[r2SCAN+rVV10] MnPSe3 [C2/m]: root mean square displacement (RMSD) of Mn along the crystallographic a axis at 298 K = 0.118 Å, rms vibrational amplitude of Mn in the b direction at 298 K = 0.117 Å, root-mean-square displacement of manganese along the c axis at 298 K = 0.156 Å, root mean square displacement (RMSD) of P along the crystallographic a axis at 298 K = 0.091 Å, rms vibrational amplitude of P in the b direction at 298 K = 0.091 Å, root-mean-square displacement of phosphorus along the c axis at 298 K = 0.118 Å
[r2SCAN+U] CrRhGeO6 [P42nm]: root-mean-square displacement of oxygen along the c axis at 298 K = 0.058 Å, √⟨u_⊥c²⟩ of O at 298 K = 0.067 Å
[r2SCAN meta-GGA] Li2TiF6 (lithium titanium fluoride) [P42/mnm]: root-mean-square displacement of lithium along the c axis at 298 K = 0.116 Å, √⟨u_⊥c²⟩ of Li at 298 K = 0.134 Å, root-mean-square displacement of titanium along the c axis at 298 K = 0.079 Å, √⟨u_⊥c²⟩ of Ti at 298 K = 0.082 Å, root-mean-square displacement of fluorine along the c axis at 298 K = 0.106 Å, √⟨u_⊥c²⟩ of F at 298 K = 0.112 Å
[r2SCAN+rVV10] BaSrMnS3 [Pnma]: root mean square displacement (RMSD) of Ba along the crystallographic a axis at 298 K = 0.097 Å, rms vibrational amplitude of Ba in the b direction at 298 K = 0.085 Å, root-mean-square displacement of barium along the c axis at 298 K = 0.102 Å, root mean square displacement (RMSD) of Sr along the crystallographic a axis at 298 K = 0.128 Å, rms vibrational amplitude of Sr in the b direction at 298 K = 0.099 Å, root-mean-square displacement of strontium along the c axis at 298 K = 0.095 Å
[r2SCAN+rVV10] Mn2SnS6 [C2/m]: root mean square displacement (RMSD) of Mn along the crystallographic a axis at 298 K = 0.101 Å, rms vibrational amplitude of Mn in the b direction at 298 K = 0.077 Å, root-mean-square displacement of manganese along the c axis at 298 K = 0.094 Å, root mean square displacement (RMSD) of Sn along the crystallographic a axis at 298 K = 0.125 Å, rms vibrational amplitude of Sn in the b direction at 298 K = 0.074 Å, root-mean-square displacement of tin along the c axis at 298 K = 0.112 Å
[r2SCAN meta-GGA] ZnCrN2 (zinc chromium nitride) [Pna21]: root mean square displacement (RMSD) of Zn along the crystallographic a axis at 298 K = 0.079 Å, rms vibrational amplitude of Zn in the b direction at 298 K = 0.078 Å, root-mean-square displacement of zinc along the c axis at 298 K = 0.078 Å, root mean square displacement (RMSD) of Cr along the crystallographic a axis at 298 K = 0.063 Å, rms vibrational amplitude of Cr in the b direction at 298 K = 0.064 Å, root-mean-square displacement of chromium along the c axis at 298 K = 0.065 Å
[r2SCAN+rVV10] Y2ScIn3Se6 [C2/m]: root mean square displacement (RMSD) of Y along the crystallographic a axis at 298 K = 0.092 Å, rms vibrational amplitude of Y in the b direction at 298 K = 0.093 Å, root-mean-square displacement of yttrium along the c axis at 298 K = 0.115 Å, root mean square displacement (RMSD) of Sc along the crystallographic a axis at 298 K = 0.096 Å, rms vibrational amplitude of Sc in the b direction at 298 K = 0.095 Å, root-mean-square displacement of scandium along the c axis at 298 K = 0.112 Å
[r2SCAN meta-GGA] Tb2OSeF2 [P63/m]: root-mean-square displacement of fluorine along the c axis at 298 K = 0.085 Å, √⟨u_⊥c²⟩ of F at 298 K = 0.089 Å
[r2SCAN+U] LiFeSe4O10 [Pnc2]: root mean square displacement (RMSD) of Se along the crystallographic a axis at 298 K = 0.094 Å, rms vibrational amplitude of Se in the b direction at 298 K = 0.080 Å, root-mean-square displacement of selenium along the c axis at 298 K = 0.085 Å, root mean square displacement (RMSD) of O along the crystallographic a axis at 298 K = 0.122 Å, rms vibrational amplitude of O in the b direction at 298 K = 0.112 Å, root-mean-square displacement of oxygen along the c axis at 298 K = 0.101 Å
[r2SCAN meta-GGA] K2PbO3 (potassium lead oxide) [Cmc21]: root mean square displacement (RMSD) of O along the crystallographic a axis at 298 K = 0.128 Å, rms vibrational amplitude of O in the b direction at 298 K = 0.147 Å, root-mean-square displacement of oxygen along the c axis at 298 K = 0.119 Å
[r2SCAN meta-GGA] KV5S8 (potassium vanadium sulfide) [Cm]: root mean square displacement (RMSD) of K along the crystallographic a axis at 298 K = 0.176 Å, rms vibrational amplitude of K in the b direction at 298 K = 0.124 Å, root-mean-square displacement of potassium along the c axis at 298 K = 0.156 Å, root mean square displacement (RMSD) of V along the crystallographic a axis at 298 K = 0.083 Å, rms vibrational amplitude of V in the b direction at 298 K = 0.079 Å, root-mean-square displacement of vanadium along the c axis at 298 K = 0.082 Å
[r2SCAN meta-GGA] E-type Ho2Si2O7 [Pnma]: root mean square displacement (RMSD) of Ho along the crystallographic a axis at 298 K = 0.064 Å, rms vibrational amplitude of Ho in the b direction at 298 K = 0.062 Å, root-mean-square displacement of holmium along the c axis at 298 K = 0.070 Å, root mean square displacement (RMSD) of Si along the crystallographic a axis at 298 K = 0.063 Å, rms vibrational amplitude of Si in the b direction at 298 K = 0.064 Å, root-mean-square displacement of silicon along the c axis at 298 K = 0.060 Å
[r2SCAN meta-GGA] Tb2O(SeO3)2 [P42/ncm]: root-mean-square displacement of terbium along the c axis at 298 K = 0.067 Å, √⟨u_⊥c²⟩ of Tb at 298 K = 0.071 Å, root-mean-square displacement of selenium along the c axis at 298 K = 0.074 Å, √⟨u_⊥c²⟩ of Se at 298 K = 0.071 Å, root-mean-square displacement of oxygen along the c axis at 298 K = 0.087 Å, √⟨u_⊥c²⟩ of O at 298 K = 0.091 Å
[r2SCAN meta-GGA] Ba2Gd2Si4O13 [C2/c]: root mean square displacement (RMSD) of Si along the crystallographic a axis at 298 K = 0.070 Å, rms vibrational amplitude of Si in the b direction at 298 K = 0.066 Å, root-mean-square displacement of silicon along the c axis at 298 K = 0.067 Å, root mean square displacement (RMSD) of O along the crystallographic a axis at 298 K = 0.095 Å, rms vibrational amplitude of O in the b direction at 298 K = 0.086 Å, root-mean-square displacement of oxygen along the c axis at 298 K = 0.085 Å
[r2SCAN+U+rVV10] CsTl2MnCl5 [I4/mcm]: root-mean-square displacement of chlorine along the c axis at 298 K = 0.164 Å, √⟨u_⊥c²⟩ of Cl at 298 K = 0.170 Å
[r2SCAN meta-GGA] Ba3MgGeN4 [Pnna]: root mean square displacement (RMSD) of Ba along the crystallographic a axis at 298 K = 0.095 Å, rms vibrational amplitude of Ba in the b direction at 298 K = 0.106 Å, root-mean-square displacement of barium along the c axis at 298 K = 0.098 Å, root mean square displacement (RMSD) of Mg along the crystallographic a axis at 298 K = 0.084 Å, rms vibrational amplitude of Mg in the b direction at 298 K = 0.076 Å, root-mean-square displacement of magnesium along the c axis at 298 K = 0.089 Å